{"compound": "CsNp(SO4)2", "space_group": "P2_1/c", "system": "237Np Mössbauer spectroscopy", "method": "r2SCAN", "isomer shift against NpAl2 (Np) [mm/s]": 38}
{"compound": "Cs2NpBr5Cl", "space_group": "I4mm", "system": "237Np Mössbauer spectroscopy", "method": "r2SCAN", "isomer shift against NpAl2 (Np) [mm/s]": -3}